crystal  method  remark  result
P21 Te2O5(10-1) on F-43m SiC(110)  r2SCAN+rVV10  -  ideal work of separation 2.65 J m-2; minimum atom–atom distance between film and substrate 1.63 Å; interface dipole potential 1.05 eV
TiS3(001) (P21/m)/CdP2(010) (Pna21), fit 2  r2SCAN+rVV10  -  ideal work of separation 0.326 J m-2; minimum atom–atom distance between film and substrate 2.72 Å; interface dipole potential 0.721 eV
RuAl2(001) (Fddd)/InSe(0001) (P63/mmc)  r2SCAN+rVV10  -  ideal work of separation 0.663 J m-2; minimum atom–atom distance between film and substrate 2.56 Å; interface dipole potential -0.0731 eV
PtSi(011) (Pnma)/MoP(10-11) (P-6m2)  r2SCAN+rVV10  -  ideal work of separation 2.74 J m-2; minimum atom–atom distance between film and substrate 2.27 Å; contact potential difference V_CPD 0.58 eV
TiSi2(010) (Cmcm)/ZnTiO3(10-14) (R-3)  r2SCAN+rVV10  this method failed a lab check: work of separation  ideal work of separation 1.70 J m-2
P-3m1 SrZn2As2(10-11) on P-3m1 CaCd2As2(10-11)  r2SCAN+rVV10  -  ideal work of separation 1.17 J m-2; minimum atom–atom distance between film and substrate 2.55 Å; interface dipole potential -0.210 eV
CdF2(110) (Fm-3m)/MgF2(110) (P42/mnm)  r2SCAN+rVV10  -  ideal work of separation 0.848 J m-2; minimum atom–atom distance between film and substrate 1.91 Å; interface dipole potential -1.62 eV
CaSnF6(01-12) (R-3)/GaAs(110) (F-43m)  r2SCAN+rVV10  -  ideal work of separation 0.429 J m-2; minimum atom–atom distance between film and substrate 2.09 Å; interface dipole potential -0.752 eV
YbSi2(10-11) (P6/mmm)/TaN(10-10) (P-62m)  r2SCAN+rVV10  -  ideal work of separation 3.42 J m-2; minimum atom–atom distance between film and substrate 2.28 Å
Sb2TeSe2(0001) (R3m)/ZrO2(101) (P42/nmc)  r2SCAN+rVV10  -  ideal work of separation 0.324 J m-2; minimum atom–atom distance between film and substrate 3.23 Å; interface dipole potential -0.0928 eV
ZrIr3(100) (Pm-3m)/SrTiO3(100) (Pm-3m)  r2SCAN+rVV10  this method failed a lab check: work of separation  ideal work of separation 2.97 J m-2
ZnSe(110) (F-43m)/BaTiO3(110) (P4mm)  r2SCAN+rVV10  -  ideal work of separation 1.06 J m-2; minimum atom–atom distance between film and substrate 2.00 Å; interface dipole potential 1.89 eV
CuMnAs(110) (P4/nmm)/TiSe2(0001) (P-3m1)  r2SCAN+rVV10  -  ideal work of separation 1.01 J m-2; minimum atom–atom distance between film and substrate 2.43 Å; contact potential difference V_CPD -1.35 eV
GeO2(110) (P42/mnm)/InN(11-20) (P63mc)  r2SCAN+rVV10  -  ideal work of separation 1.25 J m-2; minimum atom–atom distance between film and substrate 1.92 Å; interface dipole potential 1.50 eV
Hf5Te4(110) (I4/m)/HfS3(001) (P21/m)  r2SCAN+rVV10  this method failed a lab check: work of separation  ideal work of separation 1.05 J m-2
SrCaGe(001) (Pnma)/SrSi6N8(010) (Imm2)  r2SCAN+rVV10  -  ideal work of separation 1.59 J m-2; minimum atom–atom distance between film and substrate 2.44 Å; interface dipole potential -1.50 eV
V2C(110) (Pbcn)/PaN(110) (Fm-3m)  r2SCAN+rVV10  -  ideal work of separation 4.12 J m-2; minimum atom–atom distance between film and substrate 1.94 Å; contact potential difference V_CPD 0.46 eV
ScB12(111) (Fm-3m)/V2GaC(0001) (P63/mmc)  r2SCAN+rVV10  -  ideal work of separation 8.30 J m-2; minimum atom–atom distance between film and substrate 2.28 Å; contact potential difference V_CPD 0.98 eV
Ni(001) in contact with SrHfO3(001)  r2SCAN+rVV10  this method failed a lab check: a work of adhesion's change between two substrates  ideal work of separation 1.79 J m-2; W_ad (capped at 2γ_metal) 1.79 J m-2; contact angle (CA) 113 °
La(111) on CaO(110) (rock salt structure)  r2SCAN+rVV10  this method failed a lab check: a work of adhesion's change between two substrates  ideal work of separation 1.64 J m-2; W_ad (capped at 2γ_metal) 1.64 J m-2; contact angle (CA) 22 °
Ga(010) on ReB2(10−10) (rhenium diboride structure)  r2SCAN+rVV10  -  ideal work of separation 2.99 J m-2; contact angle (CA) 0 °; metal–substrate distance 1.89 Å
Ti6O(10-10) (P-31c)/Mg(10-10) (P63/mmc)  r2SCAN+rVV10  -  ideal work of separation 2.58 J m-2; minimum atom–atom distance between film and substrate 2.13 Å; contact potential difference V_CPD -0.338 eV
MgSiN2(010) (Pna21)/PdF4(100) (Fdd2)  r2SCAN+rVV10  -  ideal work of separation 3.09 J m-2; minimum atom–atom distance between film and substrate 1.58 Å; interface dipole potential -4.44 eV
Pb(001) on Ru-ended RuSi(111) (caesium chloride structure)  r2SCAN+rVV10  -  ideal work of separation 2.11 J m-2; W_ad (capped at 2γ_metal) 0.93 J m-2; contact angle (CA) 0 °; metal–substrate distance 1.77 Å
P63/mcm Ta5N6(0001) on Pnma ScAlO3(110)  r2SCAN+rVV10  this method failed a lab check: work of separation  ideal work of separation 2.75 J m-2
TmAu(110) (Pm-3m)/Ga2AsP(100) (P-4m2) [zincblende (110)]  r2SCAN+rVV10  this method failed a lab check: work of separation  ideal work of separation 1.77 J m-2
Pnma SrY2O4(001) on Pna21 CdP2(010)  r2SCAN+rVV10  -  ideal work of separation 0.79 J m-2; minimum atom–atom distance between film and substrate 2.13 Å; interface dipole potential -0.18 eV
BaCu2O2(001) (I41/amd)/Sb2S3(101) (Pnma), fit 2  r2SCAN+rVV10  -  ideal work of separation 0.918 J m-2; minimum atom–atom distance between film and substrate 1.99 Å; interface dipole potential -2.38 eV
Ba3P4(110) (Fdd2)/KF(100) (Fm-3m)  r2SCAN+rVV10  -  ideal work of separation 0.296 J m-2; minimum atom–atom distance between film and substrate 2.66 Å; interface dipole potential 1.17 eV
InSe(0001) (R3m)/RuSi(100) (P213)  r2SCAN+rVV10  -  ideal work of separation 0.78 J m-2; minimum atom–atom distance between film and substrate 2.47 Å; interface dipole potential -0.14 eV
R3m GeTe(11-20) on I4/m Ba2CaWO6(112)  r2SCAN+rVV10  -  ideal work of separation 0.852 J m-2; minimum atom–atom distance between film and substrate 1.85 Å; interface dipole potential 1.40 eV
Mo3Ge(100) (Pm-3n)/ScNbO4(010) (P2/c)  r2SCAN+rVV10  this method failed a lab check: work of separation  ideal work of separation 1.54 J m-2